{"compound": "zinc hydrazinecarboxylate (ZnC2O4N4H6)", "space_group": "Pc", "method": "r2SCAN+rVV10", "K/G": 1.87, "longitudinal speed of sound [km/s]": 4.50, "shear wave velocity [km/s]": 2.51, "mean acoustic wave velocity [km/s]": 2.80, "Debye temperature θD [K]": 414, "theoretical minimum κL [W/m·K]": 1.3}
{"compound": "Sr3Au3Al2", "space_group": "Cmcm", "method": "DFT-r2SCAN", "remark": "metallic, and in good metals electrons carry most of the heat", "K/G": 2.45, "longitudinal speed of sound [km/s]": 3.04, "shear wave velocity [km/s]": 1.56, "mean acoustic wave velocity [km/s]": 1.75, "Debye temperature θD [K]": 176, "theoretical minimum κL [W/m·K]": 0.39}
{"compound": "VAgAu2", "space_group": "P4/mmm", "method": "DFT-r2SCAN", "remark": "metallic, and in good metals electrons carry most of the heat", "K/G": 3.01, "longitudinal speed of sound [km/s]": 3.70, "shear wave velocity [km/s]": 1.77, "mean acoustic wave velocity [km/s]": 2.00, "Debye temperature θD [K]": 232, "theoretical minimum κL [W/m·K]": 0.62}
{"compound": "FeC6O4Cl2·3H2O", "space_group": "C2/c", "method": "r2SCAN+U+rVV10", "K/G": 2.21, "longitudinal speed of sound [km/s]": 4.24, "shear wave velocity [km/s]": 2.25, "mean acoustic wave velocity [km/s]": 2.52, "Debye temperature θD [K]": 342, "theoretical minimum κL [W/m·K]": 1.0}
{"compound": "Mo3N2", "space_group": "R-3m", "method": "DFT-r2SCAN", "remark": "metallic, and in good metals electrons carry most of the heat", "K/G": 2.19, "longitudinal speed of sound [km/s]": 7.64, "shear wave velocity [km/s]": 4.07, "mean acoustic wave velocity [km/s]": 4.55, "Debye temperature θD [K]": 605, "theoretical minimum κL [W/m·K]": 1.8}
{"compound": "Sc3ZrGa12", "space_group": "P4/mmm", "method": "DFT-r2SCAN", "remark": "metallic, and in good metals electrons carry most of the heat", "K/G": 2.39, "longitudinal speed of sound [km/s]": 4.58, "shear wave velocity [km/s]": 2.38, "mean acoustic wave velocity [km/s]": 2.66, "Debye temperature θD [K]": 308, "theoretical minimum κL [W/m·K]": 0.79}
{"compound": "AgAsS2", "space_group": "C2/c", "method": "DFT-r2SCAN", "K/G": 2.29, "longitudinal speed of sound [km/s]": 2.86, "shear wave velocity [km/s]": 1.50, "mean acoustic wave velocity [km/s]": 1.68, "Debye temperature θD [K]": 176, "theoretical minimum κL [W/m·K]": 0.41}